Simulation summary

When Nb₂Co₃Pt₂ (C2/m) is calculated with r2SCAN meta-GGA, the EFG Vzz (Nb) is 3.85 ×10²¹ V/m², the Nb quadrupolar asymmetry parameter ηQ is 0.91, the absolute value of eQV_zz/h at the niobium nucleus is 29.8 MHz and the highest ν_NQR(Nb) is 4.62 MHz.

When RhRuF₆ (R3̄) is calculated with r2SCAN meta-GGA, the EFG Vzz (F) is 16.6 ×10²¹ V/m² and the F quadrupolar asymmetry parameter ηQ is 0.49.

When Ba2Sc2Sb2As (I4/mmm) is calculated with r²SCAN+rVV10, the EFG Vzz (Ba) is -9.30 ×10²¹ V/m², the Ba quadrupolar asymmetry parameter ηQ is 0.00, the absolute value of eQV_zz/h at the barium nucleus is 53.1 MHz, the highest ν_NQR(Ba) is 26.5 MHz, the EFG Vzz (Sc) is -8.08 ×10²¹ V/m² and the Sc quadrupolar asymmetry parameter ηQ is 0.26.

When Pd₅Cu₂Te (I4/mmm) is calculated with r2SCAN meta-GGA, the EFG Vzz (Cu) is 3.22 ×10²¹ V/m², the Cu quadrupolar asymmetry parameter ηQ is 0.41, the absolute value of eQV_zz/h at the copper nucleus is 17.1 MHz, the highest ν_NQR(Cu) is 8.79 MHz, the EFG Vzz (Te) is -6.76 ×10²¹ V/m² and the Te quadrupolar asymmetry parameter ηQ is 0.00.

We ran r2SCAN meta-GGA on Ca₂Pd₆SiP (Pmmn) and found that its EFG Vzz (Ca) is 0.28 ×10²¹ V/m², its Ca quadrupolar asymmetry parameter ηQ is 0.48, its absolute value of eQV_zz/h at the calcium nucleus is 0.272 MHz, its highest ν_NQR(Ca) is 0.057 MHz, its EFG Vzz (Si) is -4.68 ×10²¹ V/m² and its Si quadrupolar asymmetry parameter ηQ is 0.08.

We ran r²SCAN+rVV10 on CsAgCdCl₄ (P2₁/m) and found that its EFG Vzz (Cs) is -2.46 ×10²¹ V/m², its Cs quadrupolar asymmetry parameter ηQ is 0.21, its absolute value of eQV_zz/h at the cesium nucleus is 0.204 MHz, its highest ν_NQR(Cs) is 0.044 MHz, its EFG Vzz (Ag) is 3.94 ×10²¹ V/m² and its Ag quadrupolar asymmetry parameter ηQ is 0.70.

We ran r2SCAN meta-GGA on RbUTaO₆ (Imma) and found that its EFG Vzz (Rb) is -0.89 ×10²¹ V/m², its Rb quadrupolar asymmetry parameter ηQ is 0.39, its absolute value of eQV_zz/h at the rubidium nucleus is 2.86 MHz, its highest ν_NQR(Rb) is 1.47 MHz, its EFG Vzz (U) is 6.73 ×10²¹ V/m² and its U quadrupolar asymmetry parameter ηQ is 0.71.

We ran r2SCAN meta-GGA on Ta₃GeC (Cmcm) and found that its EFG Vzz (Ge) is 1.85 ×10²¹ V/m², its Ge quadrupolar asymmetry parameter ηQ is 0.27, its absolute value of eQV_zz/h at the germanium nucleus is 8.76 MHz, its highest ν_NQR(Ge) is 1.45 MHz, its EFG Vzz (C) is -1.09 ×10²¹ V/m² and its C quadrupolar asymmetry parameter ηQ is 0.58.